## Y3MnO7 [C2221]
r²SCAN results
maximum longitudinal piezoelectric coefficient d33: 0.7 pC/N
largest e33 over all crystal orientations: 0.12 C/m²
largest thin-film transverse piezoelectric coefficient e31,f: 0.14 C/m²
hydrostatic piezoelectric charge coefficient: 0.0 pC/N
largest shear piezoelectric strain constant: 1.7 pC/N